Computed values

1. BaTe3O7 (P21/c): r2SCAN mean on-site force constant Φii of Ba 60 N/m, mean on-site force constant Φii of Te 435 N/m, mean on-site force constant Φii of O 195 N/m
2. LuBi2O4I (P4/mmm): r2SCAN mean on-site force constant Φii of Lu 164 N/m, mean on-site force constant Φii of Bi 212 N/m, mean on-site force constant Φii of O 152 N/m, mean on-site force constant Φii of I 45 N/m
3. NaAg(CN)2 (C2/c): r2SCAN mean on-site force constant Φii of Na 44 N/m, mean on-site force constant Φii of Ag 135 N/m, mean on-site force constant Φii of C 695 N/m, mean on-site force constant Φii of N 636 N/m
4. BaNb2O6 (C2/m): r2SCAN mean on-site force constant Φii of Ba 95 N/m, mean on-site force constant Φii of Nb 554 N/m, mean on-site force constant Φii of O 219 N/m
5. SrThP2S8 (P42/mbc): r2SCAN+rVV10 mean on-site force constant Φii of Sr 63 N/m, mean on-site force constant Φii of Th 180 N/m, mean on-site force constant Φii of P 385 N/m, mean on-site force constant Φii of S 151 N/m
6. InGaWO6 (P-31c): r2SCAN mean on-site force constant Φii of In 210 N/m, mean on-site force constant Φii of Ga 269 N/m, mean on-site force constant Φii of W 586 N/m, mean on-site force constant Φii of O 236 N/m
7. Ge7Si9 (Pm): r2SCAN mean on-site force constant Φii of Ge 201 N/m, mean on-site force constant Φii of Si 212 N/m
8. Ba2GdCl7 (P21/c): r2SCAN+rVV10 mean on-site force constant Φii of Ba 66 N/m, mean on-site force constant Φii of Gd 150 N/m, mean on-site force constant Φii of Cl 60 N/m
9. BaVN2 (Cmce): r2SCAN mean on-site force constant Φii of Ba 83 N/m, mean on-site force constant Φii of V 477 N/m, mean on-site force constant Φii of N 211 N/m
10. Zn(OH)F (Pnma): r2SCAN mean on-site force constant Φii of Zn 160 N/m, mean on-site force constant Φii of O 403 N/m, mean on-site force constant Φii of H 277 N/m, mean on-site force constant Φii of F 85 N/m
11. BiS2 (C2/m): r2SCAN+rVV10 mean on-site force constant Φii of Bi 96 N/m, mean on-site force constant Φii of S 113 N/m
12. B2 HfRu: r2SCAN mean on-site force constant Φii of Hf 207 N/m, mean on-site force constant Φii of Ru 203 N/m